DFT results

Compound, Space group, Case, Method, Remark, Result
IrSF, -, "point defect Ni(Ir) in a sheet, 1 in 12", PBEsol, -, total spin moment per cell 1 Bohr magnetons; largest local spin magnetic moment μ_spin 0.650 Bohr magnetons
CoFe11, "P-6m2, no. 187", "point defect Ga(Fe) (site 1 of 6), 9.09% Ga", optB86b-vdW, doubtful, total spin moment per cell 1.185 Bohr magnetons
zinc-blende ZnSe, F-43m, "Ni substituting for Zn, 25% Ni", LDA+U, -, total spin moment per cell 1.952 Bohr magnetons; largest local spin magnetic moment μ_spin 1.171 Bohr magnetons
Ba2ScAsO6, Fm-3m, "Ge substituting for As, 1 in 4", SCAN+rVV10, doubtful, total spin moment per cell 0.330 Bohr magnetons; largest local spin magnetic moment μ_spin 0.028 Bohr magnetons
CaAl2O4, P21/m, "Ni substituting for Ca, 1 in 4", r2SCAN+rVV10, -, total spin moment per cell 2 Bohr magnetons; largest local spin magnetic moment μ_spin 1.660 Bohr magnetons
CaWO4 (calcium wolframate), "I41/a, no. 88", "point defect Zr(Ca), 25% Zr", LDA, "doubtful: the moment doesn't fit the electron count, so bands are partly filled on this k-mesh", total spin moment per cell 1.021 Bohr magnetons; largest local spin magnetic moment μ_spin 0.262 Bohr magnetons
TiBaLi2O4, "I-42m, no. 121", "point defect Ti(Li)^{0}, 32-atom cell", DD-r2SCANH, -, total spin moment per cell 1 Bohr magnetons
Ga4TeS3, P3m1, "neutral Ga vacancy (site 1 of 4), 32-atom cell", r2SCAN+D3(BJ), "doubtful: the moment doesn't fit the electron count, so bands are partly filled on this k-mesh", total spin moment per cell 0.750 Bohr magnetons; largest local spin magnetic moment μ_spin 0.060 Bohr magnetons
SrZrO3, Pnma, "P substituting for O (site 2 of 2), 1 in 24", LDA, -, total spin moment per cell 1 Bohr magnetons; largest local spin magnetic moment μ_spin 0.644 Bohr magnetons
Cu2ScYO4, "P-3m1, no. 164", "point defect Ni(Cu), 1 in 8", PBEsol, -, total spin moment per cell 1 Bohr magnetons; largest local spin magnetic moment μ_spin 0.846 Bohr magnetons
NiCdCs2F6, "Fm-3m, no. 225", "point defect Ga(Cd), 1 in 4", PBEsol+U, "not the ground state; doubtful: the moment doesn't fit the electron count, so bands are partly filled on this k-mesh", total spin moment per cell 7.25 Bohr magnetons; largest local spin magnetic moment μ_spin 1.787 Bohr magnetons
BeSr3N2O, "P4/mmm, no. 123", "point defect V(Be)^{0}, 28-atom cell", PBEsol+SOC, "doubtful: the moment doesn't fit the electron count, so bands are partly filled on this k-mesh", total spin moment per cell 1.556 Bohr magnetons; largest local spin magnetic moment μ_spin 0.457 Bohr magnetons; largest absolute orbital contribution to an atom's magnetic moment 0.002 Bohr magnetons
NbLi7O6, "R3, no. 146", "point defect V(Li)^{0} (site 2 of 3), 28-atom cell", PBEsol, -, total spin moment per cell 1 Bohr magnetons; largest local spin magnetic moment μ_spin 0.275 Bohr magnetons
Cr2Si2O7, "C2/m, no. 12", "point defect Ni(Cr), 1 in 6", r2SCAN, not the ground state, total spin moment per cell 16 Bohr magnetons; largest local spin magnetic moment μ_spin 2.501 Bohr magnetons
GaNbO4, C2/m, "Sn substituting for Ga, 1 in 6", r2SCAN+rVV10, -, total spin moment per cell 1 Bohr magnetons; largest local spin magnetic moment μ_spin 0.214 Bohr magnetons
NiRb2Br5, "I4mm, no. 107", "point defect Ba(Rb), 1 in 8", r2SCAN, -, total spin moment per cell 5 Bohr magnetons; largest local spin magnetic moment μ_spin 1.291 Bohr magnetons